First-principles data

| crystal | space group | theory | result |
|---|---|---|---|
| CsTlNpTe$_3$ | P2$_1$/m, No. 11 | r²SCAN+rVV10 | average volume per atom 39.6 Å3/atom |
| RbCaScCl$_6$ | P$\bar{3}$1c, No. 163 | r²SCAN+rVV10 | calculated smallest direct band-gap energy E$_g$,dir 4.73 eV |
| SrZrN$_2$ | I$\bar{4}$2d, No. 122 | DFT-r2SCAN | E_above_hull 79 meV/atom; crystal binding energy relative to isolated atoms 5.75 eV atom⁻¹; density ρ 4.82 g/cm3 |
| RaMnSbF | P4/nmm, No. 129 | r²SCAN+rVV10 | average volume per atom 25.6 Å3/atom |